Within r2SCAN+rVV10, Tl4PuS4 (C2/m) is found to have a hole eff. mass (in-plane) of 1.3 m₀, a density of states effective mass of holes of 0.83 m₀, a hole effective density of states (Nv) at 300 K of 1.9e+19 per cm³, a VB1–VB2 splitting in the spin channel of the VBM of 0.20 eV and an energy separation between the spin-up and spin-down valence-band maxima of 0.23 eV.